First-principles data

When Ni2ZrGa in P63/mmc is calculated with DFT (r2SCAN), the unit cell volume is 115.0 Å³ and the number of formula units Z is 2. When Ir6 Ru4 Sb11 Te9 in P1 is calculated with DFT (r2SCAN), the cell volume V is 676.8 Å³ and the number of formula units Z is 1. We ran DFT (PBE) on lanthanum diantimonide in Cmce and found that its unit cell volume (24 atoms) is 746.2 Å³. We ran r2SCAN+D4 on BP4S3I3 in P21/m and found that its unit cell volume is 637.3 Å³ and its number of atoms in the cell is 22.